First-principles data

- Ba$_{3}$Ta$_{2}$VO$_{9}$ (P-3m1, no. 164): HSE06 largest magnitude of the magnetisation integrated over one V-centred atomic sphere 2.13 μ_B
- Fm-3m TaN(100) covered by R-3c AlF$_{3}$(01-12): r2SCAN+rVV10 (remark: this method missed its lab check) film's out-of-plane static permittivity 4.87
- Hf$_{3}$Ga$_{2}$Al$_{4}$ (C2/m, no. 12): r2SCAN ε″ (interband, 0.5 eV) 62, ε″ (interband, 0.75 eV) 57, ε″ (interband, 1 eV) 45, ε″ (interband, 1.25 eV) 29, ε″ (interband, 1.5 eV) 26, ε″ (interband, 2 eV) 22
- SrSiF6 (Fm-3m): HSE06 calculated band gap 9.31 eV